{"formula": "triclinic CoSc2VN4", "sg": "P-1", "xc": "r2SCAN+rVV10", "remark": "the magnetic order is undecided", "magnetic moment [μB/formula unit]": 1.07}
{"formula": "ZrTi4Co", "sg": "P4/mmm", "xc": "GGA-PBEsol", "magnetic moment [μB/formula unit]": 0.21}
{"formula": "tetragonal Rh2CoAl3", "sg": "P4/mmm", "xc": "LDA (VWN)", "magnetic moment [μB/formula unit]": 0.00}
{"formula": "L12 TaRh3", "sg": "Pm-3m", "xc": "revPBE+D3", "total spin moment [μB per formula unit]": 0.00}
{"formula": "tetragonal BeMnGeTe4", "sg": "I-4", "xc": "r2SCAN+rVV10", "net moment [μB/formula unit]": 0.00}
{"formula": "Ba2CuO2Br", "sg": "R-3m", "xc": "r2SCAN meta-GGA", "total magnetic moment [μB per formula unit]": 0.00}
{"formula": "HP-Bi2O3", "xc": "HSE06 hybrid DFT", "total spin moment [μB per formula unit]": 0.00}
{"formula": "FeCu4S4", "sg": "I-42m", "xc": "WC", "magnetic moment per formula unit [μB]": 3.99}
{"formula": "tetragonal GdTeCl", "sg": "P4/nmm", "xc": "r2SCAN meta-GGA", "remark": "other calculations of this phase find no net moment", "total spin moment per formula unit [μB]": 7.00}
{"formula": "orthorhombic WCrPt6", "sg": "Pmm2", "xc": "HSE12s", "magnetic moment [μB per formula unit]": 0.00}
{"formula": "Cs2C2", "sg": "P-62m", "xc": "r2SCAN meta-GGA", "total spin moment [μB per formula unit]": 0.00}
{"formula": "rhombohedral NaYbS2", "sg": "R-3m", "xc": "LAK", "remark": "in its own antiferromagnetic order", "total spin moment per formula unit [μB]": 0.00}